At the r2SCAN meta-GGA level, Mg2ScS3 (space group P-3m1, No. 164) shows a Mg-site V_zz of 0.00 ×10²¹ V/m², a Sc-site V_zz of -0.44 ×10²¹ V/m², a η_Q(Sc) of 0.00, an unsigned quadrupole coupling constant (QCC) of Sc of 2.34 MHz and a highest nuclear quadrupole resonance frequency of scandium of 0.502 MHz.
At the r2SCAN meta-GGA level, Sr2DyNbO6 (space group P21/c) shows a Sr-site V_zz of -4.68 ×10²¹ V/m², a η_Q(Sr) of 0.25, an unsigned quadrupole coupling constant (QCC) of Sr of 34.6 MHz, a highest nuclear quadrupole resonance frequency of strontium of 5.73 MHz, a Nb-site V_zz of 1.37 ×10²¹ V/m² and a η_Q(Nb) of 0.73.
At the r2SCAN meta-GGA level, Sr3Rh3P2 (space group Pnma, No. 62) shows a P-site V_zz of -1.43 ×10²¹ V/m² and a η_Q(P) of 0.70.
At the r2SCAN meta-GGA level, SrAgZn2Sn (space group Imm2, No. 44) shows a Sr-site V_zz of 1.71 ×10²¹ V/m², a η_Q(Sr) of 0.18, an unsigned quadrupole coupling constant (QCC) of Sr of 12.6 MHz, a highest nuclear quadrupole resonance frequency of strontium of 2.10 MHz, an Ag-site V_zz of -2.96 ×10²¹ V/m² and a η_Q(Ag) of 0.53.
At the r2SCAN+rVV10 level, Y5PtBi2 (space group Pnma, No. 62) shows a Bi-site V_zz of -12.6 ×10²¹ V/m², a η_Q(Bi) of 0.80, an unsigned quadrupole coupling constant (QCC) of Bi of 128 MHz and a highest nuclear quadrupole resonance frequency of bismuth of 20.3 MHz.
According to r2SCAN meta-GGA, Ba2In2Ga (space group C2/m) has a Ga-site V_zz of 4.20 ×10²¹ V/m², a η_Q(Ga) of 0.47, an unsigned quadrupole coupling constant (QCC) of Ga of 17.4 MHz and a highest nuclear quadrupole resonance frequency of gallium of 8.99 MHz.
At the r2SCAN meta-GGA level, CaY2InO (space group P4/mmm, No. 123) shows an In-site V_zz of 0.03 ×10²¹ V/m², an O-site V_zz of -0.30 ×10²¹ V/m², a η_Q(O) of 0.00, an unsigned quadrupole coupling constant (QCC) of O of 0.185 MHz and a highest nuclear quadrupole resonance frequency of oxygen of 0.055 MHz.
According to r2SCAN+U, Na2Fe(AsO4)(CO3) (space group P21/m, No. 11) has a C-site V_zz of 3.01 ×10²¹ V/m², a η_Q(C) of 0.34, an As-site V_zz of -3.14 ×10²¹ V/m², a η_Q(As) of 0.51, an unsigned quadrupole coupling constant (QCC) of As of 23.6 MHz and a highest nuclear quadrupole resonance frequency of arsenic of 12.3 MHz.
According to r2SCAN meta-GGA, ZnTi4N2S (space group P-6m2) has a Zn-site V_zz of -9.60 ×10²¹ V/m², a η_Q(Zn) of 0.00, an unsigned quadrupole coupling constant (QCC) of Zn of 28.3 MHz, a highest nuclear quadrupole resonance frequency of zinc of 8.50 MHz, a N-site V_zz of 0.10 ×10²¹ V/m² and a η_Q(N) of 0.00.
At the r2SCAN meta-GGA level, Ag2Au3In2 (space group C2/m, No. 12) shows an Ag-site V_zz of 4.27 ×10²¹ V/m², a η_Q(Ag) of 0.47, an In-site V_zz of -8.46 ×10²¹ V/m², a η_Q(In) of 0.34, an unsigned quadrupole coupling constant (QCC) of In of 158 MHz and a highest nuclear quadrupole resonance frequency of indium of 26.1 MHz.
According to r2SCAN meta-GGA, Mn2CrGa (space group P4/mmm, No. 123) has a Mn-site V_zz of -2.74 ×10²¹ V/m², a η_Q(Mn) of 0.21, an unsigned quadrupole coupling constant (QCC) of Mn of 21.8 MHz, a highest nuclear quadrupole resonance frequency of manganese of 6.49 MHz, a Cr-site V_zz of -0.93 ×10²¹ V/m² and a η_Q(Cr) of 0.00.
At the r2SCAN meta-GGA level, Fe3Co (space group I4/mmm, No. 139) shows a Co-site V_zz of 0.76 ×10²¹ V/m², a η_Q(Co) of 0.00, an unsigned quadrupole coupling constant (QCC) of Co of 7.70 MHz and a highest nuclear quadrupole resonance frequency of cobalt of 1.65 MHz.
According to r2SCAN meta-GGA, cubic CuIr2S4 has a Cu-site V_zz of 0.00 ×10²¹ V/m², a S-site V_zz of -2.20 ×10²¹ V/m², a η_Q(S) of 0.00, an unsigned quadrupole coupling constant (QCC) of S of 3.70 MHz and a highest nuclear quadrupole resonance frequency of sulfur of 1.85 MHz.
According to r2SCAN meta-GGA, VIr2Pd (space group Amm2, No. 38) has a Pd-site V_zz of 1.99 ×10²¹ V/m², an unsigned quadrupole coupling constant (QCC) of Pd of 31.8 MHz and a highest nuclear quadrupole resonance frequency of palladium of 9.05 MHz.
According to r2SCAN meta-GGA, ordered Sr1.5Ca0.5Mg (space group P4/mmm, No. 123) has a Ca-site V_zz of 0.06 ×10²¹ V/m², a η_Q(Ca) of 0.00, an unsigned quadrupole coupling constant (QCC) of Ca of 0.055 MHz, a highest nuclear quadrupole resonance frequency of calcium of 0.012 MHz, a Mg-site V_zz of 0.04 ×10²¹ V/m² and a η_Q(Mg) of 0.00.
At the r2SCAN meta-GGA level, Cs7Au4F (space group C2/m) shows a F-site V_zz of 1.01 ×10²¹ V/m² and a η_Q(F) of 0.85.